Calculated properties

1. monoclinic Sc₂OSe₂ [C2/m], at 600 K: r2SCAN phonon frequency at 50% of cumulative κ_lat (grain size 100 nm) 77 cm-1, phonon frequency at 90% of cumulative κ_lat (grain size 100 nm) 211 cm-1
2. orthorhombic ScYN₂ [Cmmm]: r2SCAN calculated band gap Eg 0.45 eV
3. monoclinic C₆N₆O₃ [P2₁]: r²SCAN+D4 (remark: doubtful) harmonic average of the effective mass of holes over crystal directions 8.179 m₀
4. monoclinic CaLa₈Ru₄ [C2/m]: r2SCAN ΔHf -0.23 eV atom⁻¹
5. orthorhombic Y₂Ir₂Sn [Immm]: r2SCAN bulk modulus B0 128 GPa
6. monoclinic HfZrCoAs(100) surface [P2₁/m], 9.9 Å film: r2SCAN nearest-neighbor distance averaged over all atoms 2.528 Å, z_max − z_min of the slab's atomic positions 8.708 Å, smallest interatomic separation 2.439 Å
7. rhombohedral La₃YO₆ [R3̄], Zr_La defect, in the growth that favours it most: r²SCAN with HSE06 band edges energy of defect formation with the Fermi level at the gap centre -0.68 eV
8. Fe2P-type Pt₂Ge: r2SCAN modulus of elasticity in shear 33.1 GPa, modulus of elasticity 93.8 GPa, ν 0.42, crystal density 16.6 g cm⁻³, incompressibility K 191 GPa, A^U 2.7